Computed values

| formula | space group | expt. | functional | remark | result |
|---|---|---|---|---|---|
| Mn2O3 | C2/c | - | r²SCAN+U | not an altermagnet | transport spin polarization for the optimal current direction 0.00 %; max. AM spin splitting 0.00 eV; mean altermagnetic spin-splitting energy ⟨ΔE⟩ 0.000 eV |
| NdS2 | P21/c | NdS2 (phase not stated): density 5.32 g/cm³ (pycnometry) | r²SCAN+rVV10 | - | density 5.27 g cm⁻³; E_hull (compound itself excluded from the hull) -5 meV atom⁻¹ |